First-principles data

[r2SCAN+rVV10] Pb0.633Ru0.367Te (space group Fm-3m), random alloy (remark: The cell didn't keep the structure that is given, since its atoms moved up to 1.8 Å from their sites, so its values are those of a distorted form): energy of mixing = 31.4 meV per atom, regular-solution coefficient of the mixing energy = 0.270 eV per shared site, mass density = 8.67 g cm⁻³, relative volume deviation from Vegard's law = 0.4 %
[r2SCAN+U] Ca2Ni3O8 (space group C2/m): ∂Eg/∂p = 8.3 meV/GPa, calculated slope of Eg versus the natural logarithm of volume = -1.21 eV, calculated direct band gap deformation potential ∂Eg,dir/∂ln V = -1.23 eV, modulus of hydrostatic compression = 146 GPa
[r2SCAN+rVV10] 2D heterostructure WSTe/ZrSe2 (remark: unreliable, as it has next to no gap): Eb = 16.9 meV/Å^2, van der Waals gap = 3.65 angstrom
[r²SCAN] CeMgGa (space group P-62m), (0001) surface, ending in Ce3Ga over Mg3Ga2: work function Φ = 3.06 eV
[r2SCAN with HSE06 band edges] AuOF (space group R-3, No. 148), v(O) defect (remark: further charges may be stable): no. of unpaired e⁻ (charge 0) = 0.00, no. of unpaired e⁻ (charge -1) = 1
[r²SCAN] intermetallic Ba4PdAu2 (space group C2/m, No. 12) (remark: metallic, and in good metals electrons carry most of the heat): ratio of bulk modulus to shear modulus = 2.61, compressional wave velocity = 2.31 km s⁻¹, transverse elastic wave velocity vt = 1.16 km s⁻¹, mean sound speed = 1.30 km s⁻¹, Debye temperature θD = 113 K, minimum lattice thermal conductivity = 0.22 W/m·K
[r²SCAN] Sc3Ir4In (space group R-3m): K0 = 187 GPa
[r2SCAN + SOC] CaCuAsO4 (space group Imma, No. 74): r2SCAN Eg w/ SOC = 1.81 eV
[HSE06 + SOC] Hg0.1875Zn0.8125S0.9375Se0.0625/Zn0.5625Mg0.4375S0.625Te0.375 on ZnSe(001): conduction band step from Hg0.1875Zn0.8125S0.9375Se0.0625 to Zn0.5625Mg0.4375S0.625Te0.375 = 0.621 eV, valence band step from Zn0.5625Mg0.4375S0.625Te0.375 to Hg0.1875Zn0.8125S0.9375Se0.0625 = -0.789 eV, calculated band gap Eg of Hg0.1875Zn0.8125S0.9375Se0.0625 = 2.268 eV, calculated band gap Eg of Zn0.5625Mg0.4375S0.625Te0.375 = 2.100 eV
[r²SCAN] ordered AuBSe0.5S1.5 (space group C2, No. 5) (remark: has imaginary modes; without LO-TO splitting): highest optical phonon frequency at Γ = 644 cm-1
[LDA] lead aluminum tantalum oxide (Pb2AlTaO6) (space group Fm-3m, No. 225), -2% biaxial strain in the (001) plane: calculated Eg^dir = 2.369 eV
[r²SCAN] intermetallic PdAgAu14 (space group Amm2, No. 38): shortest Au–Au bond length = 2.87 angstrom, Pd–Au nearest-neighbor distance = 2.87 angstrom, Ag–Au nearest-neighbor distance = 2.88 angstrom